## delta-WN [P-6m2], dilute Si solute
r²SCAN results
remark: it replaces W; with a chemical potential of 0.0 eV for the replaced atom
solution enthalpy referenced to the pure solute element: 0.97 eV

## CeZn3 [Pnma], dilute As impurity
r²SCAN results
remark: it replaces Zn; with a chemical potential of -0.3 eV for the replaced atom
solution enthalpy referenced to the pure solute element: -1.89 eV